Simulation summary

According to DFT (r2SCAN), MgSnF4 (Cmc2_1) has a conduction-band effective mass of 0.77 m_0.